r2SCAN+SOC gives ClCuSe₂ [P2₁/c] (remark: The undoped crystal's own electrons and holes change the coefficient by 10 μV/K or more up to 10¹⁸ per cm³ at 600 K and up to 10¹⁹ at 900 K, and the second set's often at heavier doping and lower temperature too. Those values, of which some even have their sign reversed, hang on the gap, and on giving electrons and holes the same relaxation time. r2SCAN usually makes a gap too narrow) a S_undoped(600 K) of -232 μV K⁻¹ and a S_undoped(900 K) of -200 μV K⁻¹.